Calculated properties

| crystal | space group | functional | remark | result |
|---|---|---|---|---|
| YRu2Ga2 | I4/mmm | r²SCAN | - | net magnetic moment 0.00 μB/formula unit |
| MnSnNi10 | C2/m | HSEsol | another spin order may be lower | net magnetic moment 11.18 μB/formula unit |
| tetragonal Zn2SiSe4 | No. 121 | r2SCAN+rVV10 | - | net moment per formula unit 0.00 μB |
| SrFeOS | P21/m | r²SCAN | - | magnetic moment 0.00 μB per formula unit |